Simulation summary

r²SCAN gives the 119Sn Mössbauer spectrum of CrPd12Sn3 in P4/mmm an average isomer shift relative to CaSnO₃ or SnO₂ of 1.68 mm/s.
r²SCAN gives the 119Sn Mössbauer spectrum of CrSn2O5 in P-1 an average isomer shift relative to CaSnO₃ or SnO₂ of 0.45 mm/s.
r²SCAN predicts that Sn-119 Moessbauer spectrometry of NiSn₆Bi in C2/m has an average isomer shift relative to CaSnO₃ or SnO₂ of 2.44 mm/s.
r²SCAN gives Sn-119 Moessbauer spectrometry of Ba₂Au₅Sn₃ in Ibam an average isomer shift relative to CaSnO₃ or SnO₂ of 1.99 mm/s.
r²SCAN predicts that Sn-119 Moessbauer spectrometry of Sr₂NiCuSn₄ in Amm2 has an average isomer shift relative to CaSnO₃ or SnO₂ of 1.95 mm/s.
r²SCAN predicts that Sn-119 Moessbauer spectrometry of Sc₄Hf₂Sn₃N₃ in C2/c has an average isomer shift relative to CaSnO₃ or SnO₂ of 2.07 mm/s.
r2SCAN+rVV10 predicts that Sn-119 Moessbauer spectrometry of Cs₂Sn₃Cl₈ in C2/m has an average isomer shift relative to CaSnO₃ or SnO₂ of 4.13 mm/s.
r²SCAN predicts that Sn-119 Moessbauer spectrometry of Nb₁₂Sn₃Bi in Pmmm has an average isomer shift relative to CaSnO₃ or SnO₂ of 1.38 mm/s.
r²SCAN predicts that the 119Sn Mössbauer spectrum of Mg2PtSn2 in C2/m has an average isomer shift relative to CaSnO₃ or SnO₂ of 1.94 mm/s.
r²SCAN gives the 119Sn Mössbauer spectrum of SrRhPdSn2 in P4/nmm an average isomer shift relative to CaSnO₃ or SnO₂ of 1.79 mm/s.
r²SCAN gives Sn-119 Moessbauer spectrometry of Sr₂NiRh₄Sn₃ in P4̄m2 an average isomer shift relative to CaSnO₃ or SnO₂ of 1.74 mm/s.
r²SCAN gives Sn-119 Moessbauer spectrometry of YRu₄Sn₆ in I4̄2m an average isomer shift relative to CaSnO₃ or SnO₂ of 1.87 mm/s.